Task: estimate the r²SCAN result for Y3CuAg2 (P4/mmm).
Answer: maximum ρλ over the transport axes 14.7 ×10⁻¹⁶ Ω m²

Task: estimate the r²SCAN+rVV10 result for Cs$_2$Yb$_2$SbP (P4mm, no. 99).
Answer: real permittivity ε′ at 633 nm 6.9 and Im(ε) at 633 nm 1.2